{"formula": "KTl2InF4", "sg": "Pm", "xc": "GGA-PBEsol", "lattice constant a [Å]": 5.607, "lattice constant b [Å]": 5.001, "density [g/cm³]": 6.475, "mean distance to the nearest neighbour [Å]": 2.386, "β of the conventional cell [°]": 94.80}